DFT results

tetragonal BaNi2As2 (I4/mmm); DFT (PBE); unit-cell volume 205.2 Å³; number of atoms in the cell 10
Sb (Fm-3m); DFT (PBE); volume of the unit cell (4 atoms) 109.3 Å³; volume per atom 27.31 Å³